Calculated properties

MnSiO₃ (manganese metasilicate) [Pbcn, no. 60]
functional: r2SCAN+U
field gradient Vzz (Si): -3.23 ×10²¹ V/m²
field gradient's asymmetry (Si): 0.44

Mn₃Ga₂(107) [I4/mmm, no. 139]
functional: r2SCAN
surface energy: 1.36 J/m²

LaYSiS₅ [P2₁/c, no. 14]
functional: r2SCAN+rVV10
volume: 21.9 Å³ per atom

BaSrIn6 [Pmm2]
functional: r2SCAN
states at the Fermi level: 0.37 per eV per atom

Sr₂NH (strontium nitride hydride) [R-3m, no. 166], for T = 300 K
functional: r2SCAN
frequency below which heat is carried in 100 nm grains (50%): 80 cm-1
frequency below which heat is carried in 100 nm grains (90%): 156 cm-1

Bi14MoO24 [I4/m]
functional: r2SCAN
energy above hull: 110 meV/atom
cohesive energy: 4.00 eV/atom
density: 8.86 g/cm³
formation energy with spin-orbit coupling: -1.121 eV/atom

CuNpO₂(TeO₃)₂ [P-1, no. 2]
functional: r2SCAN+rVV10
energy above hull: 45 meV/atom
cohesive energy: 4.74 eV/atom
density: 6.39 g/cm³
formation energy with spin-orbit coupling: -1.677 eV/atom

Sn2Nb2O7 [C2/c]
functional: r2SCAN+rVV10
density: 5.89 g/cm³
energy above competing phases: 11 meV/atom
cohesive energy: 6.09 eV/atom